Computed values

compound	space group	theory	remark	result
half-Heusler NbCoSn	-	PET-OMat-S (machine-learned potential)	-	volume of the unit cell 213.3 Å³; number of formula units Z 4; volume per atom 17.77 Å³
ScGe2SbS5	P3m1	DFT-LDA	-	unit cell volume (9 atoms) 180.2 Å³
Y3Rh	Cmcm, #63	r2SCAN meta-GGA	-	unit-cell volume 437.4 Å³; number of formula units Z 4
Pd7GaP2Te2	I4/mmm, #139	r2SCAN meta-GGA	-	cell volume V (24 atoms) 433.2 Å³
CsAlCl4 (cesium aluminum chloride)	Pnma, #62	HSE06 hybrid DFT	-	unit cell volume 831.0 Å³; number of formula units Z 4
Sr2Mg2Rh	P4/nmm, #129	r2SCAN meta-GGA	-	volume of the unit cell 348.2 Å³; number of atoms in the cell 10
MgNiO2	I41/amd, #141	rigid-ion Morse (force field)	not the ground state	unit cell volume 149.7 Å³; number of atoms in the cell 16
MgZrAu4	Cmmm, #65	r2SCAN meta-GGA	-	cell volume V 217.4 Å³; number of formula units Z 2; volume per atom 18.12 Å³
Mg3Hg	P63/mmc, #194	PET-MAD-S 1.6 (machine-learned potential)	-	unit cell volume 164.8 Å³; number of formula units Z 2
Na2BeGeP2	P3m1, #156	DFT-LDA	-	cell volume V 112.1 Å³; number of formula units Z 1
InGa5N3As3	P3m1, #156	PET-MAD-S 1.6 (machine-learned potential)	-	cell volume V (Z = 1) 208.0 Å³
AgInTe2 (silver indium ditelluride)	R3m, #160	PET-OMAD-S (machine-learned potential)	-	unit-cell volume (hexagonal axes, 12 atoms) 399.7 Å³
Mg3Rh2Si3	Pnma	r2SCAN meta-GGA	-	cell volume V (Z = 4) 531.8 Å³; volume per atom 16.62 Å³
MoS2	P42/mnm	DFT-LDA	-	cell volume 106.3 Å³; number of atoms in the cell 6
WZrS4	P2221, #17	DFT (PBE)	-	volume of the conventional unit cell (Z = 2) 330.5 Å³; volume per atom 27.54 Å³
Rh (metallic rhodium)	R3m, #160	r2SCAN meta-GGA	-	cell volume V (hexagonal axes, 171 atoms) 2416 Å³
W3TcSi8	P4/mmm, #123	r2SCAN meta-GGA	-	unit cell volume 159.5 Å³; number of atoms in the cell 12
YCuNiGe2	I-4m2	DFT (PBEsol)	-	unit-cell volume 159.4 Å³; number of atoms in the cell 10; volume per atom 15.94 Å³
CaCu3Si2Ge2O12	C2/m	MACE-MPA-0 (machine-learned potential)	-	unit cell volume (40 atoms) 372.0 Å³
Zn2SSe	P-4m2	optB88-vdW	-	volume of the conventional unit cell 86.17 Å³; number of formula units Z 1; volume per atom 21.54 Å³
Cd3SnSSe3	Cm, #8	MACE-MPA-0 (machine-learned potential)	-	unit cell volume 383.0 Å³; number of atoms in the cell 16
Pd2GeSb	Pmc21, #26	r2SCAN meta-GGA	-	cell volume (8 atoms) 148.1 Å³
In5GaAlAsSb6	Cm, #8	HISS	-	cell volume (28 atoms) 884.8 Å³
Ca3Hg2Ga	P4/mmm, #123	r2SCAN meta-GGA	-	unit cell volume (Z = 1) 154.6 Å³; volume per atom 25.76 Å³